Calculated properties

Compound; Space group; Case; Functional; Remark; Result
Zr3NbBi; #12; -; r²SCAN; -; K0 101 GPa
MoVTe4; #8; atomically thin sheet, 3L; HISS+SOC; -; density of states within about 0.2 eV of the Fermi energy 0.317 states/eV per atom
a-B0.8Ti0.2O1.6/4H-SiC; -; -; r2SCAN with hybrid band edges; "a learned potential made the glass; this method failed a lab check: barrier for electrons"; conduction band offset ΔEc (positive if lower in 4H-SiC) 1.319 eV
K2HAsO4·6H2O; #9; -; HSE; -; theoretical bandgap energy 6.29 eV